Rb<sub>2</sub>AgTaS<sub>4</sub> [Fddd, #70], positive charge carriers (holes) by HSE06 with spin–orbit coupling => Seebeck coefficient S at T = 300 K and doping concentration 1e+18 cm⁻³ 630 μV K⁻¹, Seebeck coefficient S at T = 300 K and doping concentration 1e+19 cm⁻³ 432 μV K⁻¹, Seebeck coefficient S at T = 300 K and doping concentration 1e+20 cm⁻³ 240 μV K⁻¹, Seebeck coefficient S at T = 300 K and doping concentration 1e+21 cm⁻³ 89 μV K⁻¹
Mg2CdHgSe4 [Cm], (010) surface, 8.6 Å film by r2SCAN => VBM depth below vacuum 6.19 eV
Au<sub>2</sub>Cu<sub>2</sub>SnSb [I4mm, #107] by r2SCAN => volume 18.4 Å³ per atom
ScZrPdPt [F-43m, #216] by r2SCAN => ν 0.41, crystal density 9.97 g/cc, bulk modulus of elasticity 141 GPa
trigonal lanthanum oxide (01-11)/tetragonal Ba<sub>4</sub>As<sub>2</sub>O(001) heterostructure by r²SCAN+rVV10 with HSE06 band edges => valence band lineup (La<sub>2</sub>O<sub>3</sub> measured from Ba<sub>4</sub>As<sub>2</sub>O) -2.86 eV, conduction band lineup (La<sub>2</sub>O<sub>3</sub> measured from Ba<sub>4</sub>As<sub>2</sub>O) 1.28 eV
HoAgSe2 [P212121] by r2SCAN => highest polar LO phonon frequency 208 cm⁻¹
Am(CO<sub>3</sub>)F [P-62m, #189] by r2SCAN => number of 2p electrons per oxygen atom in filled states 4.7, centroid of the occupied O 2p PDOS (E<sub>VBM</sub> = 0) -4.52 eV, number of 2p electrons per fluorine atom in filled states 5.5, centroid of the occupied F 2p PDOS (E<sub>VBM</sub> = 0) -5.43 eV
perovskite BaHfS<sub>3</sub> by r2SCAN => compression modulus 55 GPa
SrY2Se2S2 [P2/m], 1 + 1 superlattice by PBEsol => volume 28.0 Å³ per atom
WPdPt [Imm2, #44] by r2SCAN => PDOS(E<sub>F</sub>) of tungsten 5d orbitals per eV per atom of W 0.85, PDOS(E<sub>F</sub>) of palladium 4d orbitals per eV per atom of Pd 0.27, PDOS(E<sub>F</sub>) of platinum 5d orbitals per eV per atom of Pt 0.30
Hf<sub>2</sub>Cu<sub>2</sub>Al<sub>3</sub> [Cmcm, #63] by r2SCAN => PDOS(E<sub>F</sub>) of hafnium 5d orbitals per eV per atom of Hf 0.80, PDOS(E<sub>F</sub>) of copper 3d orbitals per eV per atom of Cu 0.092, PDOS(E<sub>F</sub>) of aluminum 3p orbitals per eV per atom of Al 0.26
BAs, Ta migration by the interstitial mechanism, zinc-blende, charge +1 by RPA+ on r²SCAN's orbitals (remark: r2SCAN's own value at that k-point differs by 0.32 eV from that with the cell's usual sampling, so the defect's levels disperse or its state differs; this method missed its lab check) => activation energy for 3D migration 3.05 eV
Ta<sub>3</sub>Tc gate on alumina by r2SCAN (remark: a learned potential made the glass; this method failed a lab check: effective work function on HfO₂) => WF_eff 3.806 eV
Ba<sub>2</sub>SrTe<sub>3</sub> [P-3m1, #164] by r²SCAN+rVV10 (remark: without LO-TO splitting) => top zone-centre optical mode 144 cm⁻¹
Ir2ZnGa [P4/mmm], (110) surface, 12.7 Å film by TM (remark: doubtful: it includes the strain energy of another functional's geometry) => surface energy per unit area 2.38 J m⁻²
LuIn<sub>3</sub>GaN<sub>5</sub> [R3m, #160] by DD-r²SCANH => calculated smallest valence-to-conduction band gap at the same k-point 1.392 eV